{"compound": "Co2PdSi2", "space_group": "No. 127", "method": "PBEsol+DMFT", "electronic specific heat coefficient [mJ/(mol K²)]": 8.590}
{"compound": "Ta2RuV2N5", "space_group": "P3m1", "method": "PBEsol+DMFT", "electronic specific heat coefficient [mJ/(mol K²)]": 12.20}
{"compound": "Ni8Al3C", "space_group": "No. 89", "method": "PBEsol+DMFT", "electronic specific heat coefficient [mJ/(mol K²)]": 24.67}
{"compound": "V2Mn3Si", "space_group": "No. 166", "method": "PBEsol+DMFT", "electronic specific heat coefficient [mJ/(mol K²)]": 58.620}
{"compound": "Ti3Pt2Au", "space_group": "No. 123", "method": "PBEsol+DMFT", "electronic specific heat coefficient [mJ/(mol K²)]": 23.718}
{"compound": "Pd7Zn", "space_group": "No. 225", "system": "in the unit cell of Au7Zn", "method": "PBEsol+DMFT", "electronic specific heat coefficient [mJ/(mol K²)]": 35.512}
{"compound": "rutile VO2", "space_group": "P42/mnm", "system": "+2.25% shear strain between [110] and [001]", "method": "PBEsol+DMFT", "electronic specific heat coefficient [mJ/(mol K²)]": 20.835}
{"compound": "Ti2PtAl3", "space_group": "No. 194", "system": "(0001) in-plane biaxial strain of +3%", "method": "PBEsol+DMFT", "electronic specific heat coefficient [mJ/(mol K²)]": 21.948}
{"compound": "ScCo2Sn", "space_group": "Fm-3m", "system": "+3% biaxial strain in the (001) plane", "method": "PBEsol+DMFT", "electronic specific heat coefficient [mJ/(mol K²)]": 27.180}
{"compound": "CrMn2Si", "space_group": "No. 123", "method": "PBEsol+DMFT", "electronic specific heat coefficient [mJ/(mol K²)]": 9.328}
{"compound": "Pd5Ag2As", "space_group": "No. 139", "method": "PBEsol+DMFT", "electronic specific heat coefficient [mJ/(mol K²)]": 9.648}
{"compound": "Fe4Ni", "space_group": "No. 166", "method": "PBEsol+DMFT", "electronic specific heat coefficient [mJ/(mol K²)]": 103.10}
{"compound": "Pt2Co3", "space_group": "No. 166", "system": "in the unit cell of Pt2Cu3", "method": "PBEsol+DMFT", "electronic specific heat coefficient [mJ/(mol K²)]": 113.40}
{"compound": "TiCo4Al3", "space_group": "No. 139", "method": "PBEsol+DMFT", "electronic specific heat coefficient [mJ/(mol K²)]": 26.328}
{"compound": "LaRhAs", "space_group": "No. 109", "system": "(001) in-plane biaxial strain of -1.5%", "method": "PBEsol+DMFT", "electronic specific heat coefficient [mJ/(mol K²)]": 4.176}
{"compound": "MnW3B8", "space_group": "No. 6", "method": "PBEsol+DMFT", "electronic specific heat coefficient [mJ/(mol K²)]": 18.74}
{"compound": "HoPd2Si2", "space_group": "No. 139", "method": "PBEsol+DMFT", "electronic specific heat coefficient [mJ/(mol K²)]": 4.920}
{"compound": "YNi2B2", "space_group": "No. 70", "method": "PBEsol+DMFT", "electronic specific heat coefficient [mJ/(mol K²)]": 6.370}
{"compound": "MgSc2Ni", "space_group": "No. 123", "method": "PBEsol+DMFT", "electronic specific heat coefficient [mJ/(mol K²)]": 8.220}
{"compound": "Al3NbMo4", "space_group": "No. 123", "system": "(100) in-plane biaxial strain of -1.5%", "method": "PBEsol+DMFT", "electronic specific heat coefficient [mJ/(mol K²)]": 11.776}
{"compound": "Mn3Ge", "space_group": "No. 223", "method": "PBEsol+DMFT", "electronic specific heat coefficient [mJ/(mol K²)]": 47.36, "experiment": "Mn3Ge (phase not stated): Sommerfeld coefficient = 22.48 mJ/(mol K²) (single crystal, fit over 2-15 K, low-temperature specific heat)"}
{"compound": "Mo2ZrN", "space_group": "Cmmm", "method": "PBEsol+DMFT", "electronic specific heat coefficient [mJ/(mol K²)]": 9.392}
{"compound": "AgCuTl2Cl6", "space_group": "I4/mmm", "method": "PBEsol+DMFT", "electronic specific heat coefficient [mJ/(mol K²)]": 6.14}
{"compound": "NbRuCo", "space_group": "No. 194", "method": "PBEsol+DMFT", "electronic specific heat coefficient [mJ/(mol K²)]": 7.974}
{"compound": "Sc4CoAg3", "space_group": "P4/mmm", "method": "PBEsol+DMFT", "electronic specific heat coefficient [mJ/(mol K²)]": 19.064}
{"compound": "Sr2RuGa", "space_group": "No. 160", "system": "(0001)-plane biaxial strain: +1.5%, cell clamped out of plane", "method": "PBEsol+DMFT", "electronic specific heat coefficient [mJ/(mol K²)]": 10.652}
{"compound": "Nb6SbAl", "space_group": "Pm-3", "system": "on the lattice of Nb6WAl", "method": "PBEsol+DMFT", "electronic specific heat coefficient [mJ/(mol K²)]": 35.912}
{"compound": "Cr3Si", "space_group": "Pm-3n", "method": "PBEsol+DMFT", "electronic specific heat coefficient [mJ/(mol K²)]": 8.052}
{"compound": "Rh", "space_group": "R-3m", "method": "PBEsol+DMFT", "electronic specific heat coefficient [mJ/(mol K²)]": 4.527, "experiment": "Rh (fcc, Fm-3m): Sommerfeld coefficient = 4.7 mJ/(mol K²)"}
{"compound": "Hf4FeCuP2", "space_group": "No. 6", "system": "uniaxially strained by +1% along [001]", "method": "PBEsol+DMFT", "electronic specific heat coefficient [mJ/(mol K²)]": 13.672}
{"compound": "PtPd2", "space_group": "No. 139", "method": "PBEsol+DMFT", "electronic specific heat coefficient [mJ/(mol K²)]": 13.752}
{"compound": "La2RhPt3Si4", "space_group": "No. 115", "method": "PBEsol+DMFT", "electronic specific heat coefficient [mJ/(mol K²)]": 12.65}